Calculated properties

rutile magnesium fluoride (space group P4<sub>2</sub>/mnm, No. 136), p-type transport by r2SCAN+SOC → peak τ-scaled power factor σS²/τ at 300 K 6.8 ×10¹⁰ W/(m K² s), peak τ-scaled power factor σS²/τ at 600 K 19 ×10¹⁰ W/(m K² s), peak τ-scaled power factor σS²/τ at 900 K 32 ×10¹⁰ W/(m K² s)
KAc<sub>2</sub>UO<sub>6</sub> (space group Pnnm, No. 58) by r2SCAN+U → per-atom electron population of the occupied U(6d) states 1.6, occupied U 6d band center relative to the valence band maximum -3.80 eV, per-atom electron population of the occupied U(5f) states 2.5, occupied U 5f band center relative to the valence band maximum -1.55 eV, per-atom electron population of the occupied O(2p) states 4.7, occupied O 2p band center relative to the valence band maximum -2.81 eV
Sr12MgZn5 (space group Immm) by r²SCAN → Sr 4d partial density of states at the Fermi level per eV per Sr atom 0.80, Zn 3d partial density of states at the Fermi level per eV per Zn atom 0.004
Ga<sub>6</sub>ScAlO<sub>12</sub> (space group R-3, No. 148) by r²SCAN → volume 10.0 A^3/atom
WFeCoSi (space group F-43m, No. 216), cell parameters taken from NbFeCoSi by r²SCAN → lowest zone-center optical phonon frequency (negative if imaginary) 185.8 1/cm
Ba<sub>2</sub>FeScO<sub>5</sub> (space group P2<sub>1</sub>/m, No. 11), 300 K by r2SCAN+U → force from third-order IFCs as % of that from second-order IFCs at classical thermal displacements 17, Γ<sub>4ph</sub> as a percentage of Γ<sub>total</sub> for heat-carrying phonons 9, coherences' conductivity κ<sub>C</sub> as a percentage of total lattice thermal conductivity 17
SrPtZn (space group P4/nmm, No. 129) by r²SCAN → NN Pt–Zn separation 2.60 Å, NN Sr–Pt separation 3.25 Å
Sr<sub>2</sub>MnNbO<sub>6</sub> (space group I4/m, No. 87) by r²SCAN → net spin moment 0.00 μB per atom